DFT results

compound & space group & theory & result \\
\hline
Mn3Pt7Au2 & C2221 & r2SCAN meta-GGA & unit cell volume 738.2 Å³; number of formula units Z 4 \\
Sc₂Ni₂Se₇ & Fd3̄m & PET-OMat-S (machine-learned potential) & unit cell volume (88 atoms) 1830 Å³; volume per atom 20.79 Å³ \\
BaRuF5 & P212121 & r2SCAN meta-GGA & unit cell volume 399.8 Å³; number of atoms in the cell 28; volume per atom 14.28 Å³ \\
Mg₂CdHgZn₂Te₆ & P2 & DFT (PBEsol) & unit cell volume 339.3 Å³; number of formula units Z 1 \\
SrLaPd₂As₂ & P3̄m1 & r2SCAN meta-GGA & unit cell volume (Z = 1) 138.5 Å³ \\
TiW₃ & R3̄m & r2SCAN meta-GGA & unit cell volume (hexagonal axes, 24 atoms) 379.7 Å³ \\
Sr₂Mg₂Zn₃CuSi₄ & Cm & r2SCAN meta-GGA & unit cell volume (Z = 2) 471.3 Å³; volume per atom 19.64 Å³ \\
ZrSnTe₄ & Cmc2₁ & r2SCAN meta-GGA & unit cell volume 808.6 Å³; number of formula units Z 4; volume per atom 33.69 Å³ \\
fluorite-type LuH₂ & Fm3̄m & r²SCAN+D3(BJ)-ATM & unit cell volume 123.2 Å³; number of formula units Z 4 \\
FeNbO₃ & R3̄c & r2SCAN meta-GGA & unit cell volume (hexagonal axes, 30 atoms) 342.0 Å³ \\
AgAsTeO₆ & P3̄1c & r2SCAN meta-GGA & unit cell volume (18 atoms) 231.3 Å³ \\
M'-YTaO₄ & - & SOGGA & unit cell volume (Z = 2) 144.4 Å³ \\
Sc₂Sb₂S₃Te₃ & C2/m & PBE+D3(BJ) & unit cell volume (20 atoms) 520.3 Å³ \\
Al₄PBiSb₂ & P4̄m2 & DFT (PBEsol) & unit cell volume (Z = 1) 218.7 Å³; volume per atom 27.33 Å³ \\
Sr2CuWO6 & I4/m & SevenNet-0 (machine-learned potential) & unit cell volume 259.1 Å³; number of atoms in the cell 20; volume per atom 12.96 Å³ \\
K₄P₂S₆ & C2/m & r2SCAN meta-GGA & unit cell volume 706.8 Å³; number of atoms in the cell 24; volume per atom 29.45 Å³ \\
Bi3Sb & Cm & DFT (PBE) & unit cell volume (Z = 2) 284.5 Å³ \\
CaMg₂AsSb & P3m1 & DFT (PBEsol) & unit cell volume 126.5 Å³; number of formula units Z 1; volume per atom 25.29 Å³ \\
LaPtAuIn & R3m & r2SCAN meta-GGA & unit cell volume (hexagonal axes) 278.6 Å³; number of formula units Z 3 \\
Sr₂RuIO₆ & P1̄ & r2SCAN meta-GGA & unit cell volume 1239 Å³; number of formula units Z 8; volume per atom 15.49 Å³ \\
Y₂S₂Te & I4/mmm & DFT (PBEsol) & unit cell volume 260.1 Å³; number of atoms in the cell 10; volume per atom 26.01 Å³ \\
WAlCu & I4mm & vdW-DF-cx & unit cell volume (6 atoms) 84.16 Å³ \\
Hf₂CAs & P6₃/mmc & HSE06 hybrid DFT & unit cell volume (Z = 2) 126.5 Å³ \\
KCu₃Se₂ & P3̄m1 & r²SCAN+rVV10 & unit cell volume (6 atoms) 146.5 Å³ \\